RbCsTe [P4/nmm] | DFT (r2SCAN) | volume of the conventional unit cell (6 atoms) 306.8 Å³
hexagonal FeTe [P63/mmc] | DFT-PBEsol | cell volume 69.06 Å³ | number of formula units Z 2
YTaSe4 [P-4m2] | MACE-MPA-0 (machine-learned potential) (remark: doubtful) | unit-cell volume 142.7 Å³ | number of atoms in the cell 6
HfTi3 [P4/mmm] | PET-OMAD-S (machine-learned potential) | conventional cell volume 71.55 Å³ | number of formula units Z 1 | volume per atom 17.89 Å³
Sr2Ag4ZnGe3 [P-4m2] | hybrid DFT (HSE06) | volume of the conventional unit cell (10 atoms) 219.8 Å³
Ru2CoAl3 [P4/mmm] | DFT-PBEsol | unit cell volume 75.62 Å³ | number of atoms in the cell 6
hexagonal close-packed Li | DFT-PBEsol | conventional cell volume 40.13 Å³ | number of atoms in the cell 2
Li4PdSbO6 [C2] | DFT (r2SCAN) | unit cell volume (Z = 2) 229.9 Å³
MgGeO2 [P4/nmm] | rev-vdW-DF2 | cell volume V 123.5 Å³ | number of atoms in the cell 8
MgZnO2 [Cmmm] | vdW-DF-cx+U | conventional cell volume 194.1 Å³ | number of formula units Z 4
ZrNbCN [P4/mmm] | PET-OMat-S (machine-learned potential) | volume of the unit cell (4 atoms) 47.31 Å³
Ag2Al2STe3 [P1] | DFT-PBEsol | cell volume V 218.4 Å³ | number of atoms in the cell 8